Calculated properties

With HSE06+SOC, we obtain for conduction-band electrons in In2Se2S (I41md, #109) a thermopower at 300 K for a doping level of 1e+18 cm⁻³ of -314 uV/K, a thermopower at 300 K for a doping level of 1e+19 cm⁻³ of -136 uV/K and a thermopower at 300 K for a doping level of 1e+20 cm⁻³ of -37 uV/K. Calculations on YCu10Zn2 (Fmmm, #69) with r2SCAN yield a Re(ε) at 633 nm of -14 and an ε″(633 nm) of 11. Calculations on RuCu2Al (F-43m, #216) with HSE06 yield a stiffness matrix element C44 of 113.3 GPa and a Poisson's ratio (Hill) of 0.329. Calculations on LaPt2Ag3 (P6/mmm) with SevenNet-l3i5 (machine-learned potential) (remark: without LO-TO splitting) yield a highest-frequency Γ mode without LO–TO splitting of 217 cm-1.